Q: What does r2SCAN with HSE06 band edges give for crystalline Pt3Nb on amorphous ZrO2 with 7 O/nm² between them (remark: a learned potential made the glass; doubtful)?
A: The hole barrier is 2.632 eV.

Q: What does r2SCAN with HSE06 band edges give for Sr3Ru on amorphous HfO2 (remark: a learned potential made the glass; doubtful)?
A: The hole barrier is 4.659 eV.

Q: What does r2SCAN+rVV10 with HSE06 band edges give for MoC(10-11) on top of BiOF(001) (remark: this method failed a lab check: a barrier's change between two metals on one substrate)?
A: The hole barrier is 4.09 eV.

Task: estimate the r2SCAN with hybrid band edges result for a film of a-Tb2O3 on GaN (remark: a learned potential made the glass; 4f levels left out).
Answer: hole barrier 1.09 eV